Simulation summary

hexagonal Ti5AgSb3 (P63/mcm, no. 193) | r2SCAN meta-GGA | net spin magnetic moment including spin–orbit interaction 0.54 μB per formula unit
A-type La2O3, substitutional Hf on the La site | HSE06 hybrid DFT | zero-phonon line for electron capture in charge state +2 4.61 eV | structural relaxation energy after a defect of charge +2 captures an electron 1.61 eV | mean phonon energy ħω for electron capture at q = +2 51 meV | lower-bound estimate of the Huang–Rhys parameter S for electron trapping in charge state +2 31.4 | classical NMP barrier (e⁻ capture, initial charge state +2) 1.40 eV | emission peak energy for radiative electron capture in charge state +2 3.00 eV
trigonal Mg2Ga2Se5 (P-3m1, no. 164) | r²SCAN+rVV10 | density 4.64 g/cc | energy above the lowest-energy combination of other phases 8 meV/atom | cohesive energy of the solid 3.62 eV atom⁻¹
Bi2MgO4 (P4/ncc) | DFT (PBEsol) | density 8.46 g/cc | energy above the lowest-energy combination of other phases 129 meV/atom